DFT results

Ag5Ba2O6 in P4/mmm, No. 123; r²SCAN; ρ_calc 7.21 g/cm^3; cohesive energy E_c 3.79 eV atom⁻¹; density of states at the Fermi energy 0.224 per eV per atom
eta-Sn4Au in Ccce, No. 68, uniaxial [100] strain of +3%, laterally clamped; HSE; theoretical band gap 0.00 eV
tetragonal NbAs(103) deposited on hexagonal BaAgP(11-20); r2SCAN+rVV10 (remark: this method failed a lab check: work of separation); ideal work of separation (W_sep) 1.32 J m⁻²
(331)-oriented ZnCd2 surface in Fm-3m, No. 225; r²SCAN; WF 4.06 eV
(100)-oriented IrSbP surface in P21/c, No. 14, Sb-terminated, with Ir beneath; r²SCAN; WF 5.09 eV
Ba3BO3P in P63/mmc, No. 194, B vacancy (V_B), at the allowed chemical potentials that minimize its formation energy; r2SCAN with HSE06 band edges (remark: further charges may be stable); E_f(q = +1, E_F = E_VBM) 7.84 eV; E_f(q = -1, E_F = E_VBM) 7.63 eV; E_f(q = -2, E_F = E_VBM) 7.77 eV; E_f(q = -3, E_F = E_VBM) 8.79 eV
CdTe in P6422, No. 181; r2SCAN and r2SCAN+rVV10 (remark: signs depend on the cell's orientation); linear EO (Pockels) coefficient r41 1.46 pm/V
BiCa2Ba2SbSe in I4mm, No. 107; r2SCAN+rVV10; incompressibility 35 GPa
RhNiBaGe2 in I-4m2, No. 119; GGA-PBEsol; softest optical mode frequency at q = 0 (negative if unstable) 94.59 cm^-1; ρ_ph(300 K) in the ab plane 37.09 μΩ cm; phonon contribution to the c-axis resistivity at 300 K 61.22 μΩ cm; dimensionless electron–phonon coupling λ_el-ph 0.433; electronic mean free path ℓ at 300 K 4.019 nm
AlSr3Sb3 in Cmce, No. 64, substitutional Co impurity at the Al site (Co_Al); r2SCAN+rVV10 with HSE06 band edges; transition level ε(+/0) measured from the VBM 0.01 eV; transition level ε(+/0) measured down from the CBM 1.02 eV; transition level ε(0/-) measured from the VBM 0.39 eV; transition level ε(0/-) measured down from the CBM 0.64 eV
FeMnSr3O7 in I4mm, No. 107; r2SCAN+U; heat of formation -2.52 eV atom⁻¹
Ni6Mg2B in Fm-3m, No. 225; r²SCAN; n(Ni 3d) per atom summed over filled states 8.9; centroid of the occupied Ni 3d PDOS (E_F = 0) -1.73 eV; n(B 2p) per atom summed over filled states 2.9; centroid of the occupied B 2p PDOS (E_F = 0) -4.48 eV
alpha-AgSbS2 in C2/c; r2SCAN + spin-orbit coupling; zero-doping Seebeck coefficient at 900 K in the third most conductive principal direction 323 μV K⁻¹
SnLa2Se4 in C2/m, No. 12; r2SCAN+rVV10; E_hull 146 meV per atom; cohesive energy E_c 4.92 eV atom⁻¹; ρ_calc 5.27 g/cm^3; formation energy with SOC -1.670 eV atom⁻¹
In4Sc2O9 in P-3c1, No. 165, holes; r2SCAN + spin-orbit coupling; peak τ-scaled power factor σS²/τ at 300 K 11 ×10¹⁰ W/(m K² s)
Ru2BaP2 in I4/mmm, No. 139; r²SCAN; real relative permittivity (n² − k²) at 633 nm 2.2; ε″(633 nm) 15